Simulation summary

compound, symmetry, case, functional, calculated band gap [eV]
Au3InSc4, R-3m, at a pressure of 4.5 GPa, rMS-RPBEl, 0.00
Ca3CdSe4, I4/mmm, -, DD-r2SCANH with spin-orbit coupling, 2.41
F2Hf4N3, P-3m1, -, r2SCAN+D4, 0.00
Co2Ti3Nb(PO4)6, R3, -, HSE06, 1.49